Computed values

orthorhombic ZrTaNi2 in #38 was studied in r2SCAN, where its Zr 4d partial density of states at the Fermi level per eV per Zr atom equals 0.79, its Ta 5d partial density of states at the Fermi level per eV per Ta atom equals 1.12 and its Ni 3d partial density of states at the Fermi level per eV per Ni atom equals 0.51.